Computed values

| Compound | Symmetry | System | Method | Remark | Result | experimental value |
|---|---|---|---|---|---|---|
| P63mc CdSe(10-10) on Fm-3m Mg2Sn(111) | - | - | r2SCAN+rVV10 | - | W$_{sep}$ 0.69 J/m²; shortest film–substrate distance 2.56 Å; interface dipole potential step ΔV 1.51 eV | - |
| Ba$_3$VO$_5$(110) surface | #140 | 2 O termination above Ba$_2$V$_2$O$_4$, from the bulk band edges | HSE | - | valence band maximum below the vacuum level 4.42 eV | - |
| TlV$_5$S$_8$ | #8 | - | r²SCAN | - | Curie point 248 K; T$_{MFA}$ 534 K; θ$_{CW}$ 335 K; spin wave (SW) bandwidth W$_{SW}$ 274 meV; stiffness constant D in the magnon dispersion E = Dq² 724 meV Å²; exchange stiffness constant A$_{ex}$ 2.3 pJ/m | - |
| Ni$_2$PdTiO$_6$ | #146 | - | r2SCAN+U | - | distance to the convex hull 53 meV per atom; calculated density 6.01 g/cm3 | - |
| Bi4Ti3O12 | C2/m | - | r²SCAN | - | theoretical band gap 2.23 eV | Bi4Ti3O12 (phase not stated): band gap 3.1 eV |
| TiNbCP | #164 | - | r²SCAN | - | size of the Nb NMR quadrupolar coupling C$_Q$ 7.85 MHz; highest zero-field quadrupole resonance frequency of the Nb nuclei 1.31 MHz; electric field gradient (EFG) V$_{zz}$ at phosphorus nuclei -2.13 ×10²¹ V/m²; asymmetry parameter η of the P EFG tensor 0.00 | - |
| orthorhombic Y$_2$TiO$_5$ | - | neutral Y vacancy defect ($\mathrm{Vac_{Y}}$), Wyckoff position 4c at (0.14, 0.25, 0.56), Y-rich limit | r²SCAN | - | formation energy of the unrelaxed defect 15.67 eV; change in net magnetic moment 1 μB | - |
| BaCo$_3$O$_6$ | #12 | for T = 300 K | r2SCAN+U | - | upper cut-off frequency enclosing 50% of the integrated spectral thermal conductivity κ(ω) 205 1/cm; upper cut-off frequency enclosing 90% of the integrated spectral thermal conductivity κ(ω) 350 1/cm | - |
| YCd$_4$O(BO$_3$)$_3$ | #8 | - | r²SCAN | - | energy separation ΔE to the next valence band 0.17 eV | - |
| AmI$_3$ | #176 | - | HSE | doubtful | theoretical band gap 0.62 eV | - |
| Pb$_3$(B$_3$O$_7$)(NO$_3$) | #62 | geometry optimized with r2SCAN | PBE0 | - | theoretical band gap 5.23 eV | - |
| CaMn$_5$P$_3$ | #63 | - | r²SCAN | - | volume magnetization μ$_{0M}$ 0.26 T; spin polarization at the Fermi level 26 % | - |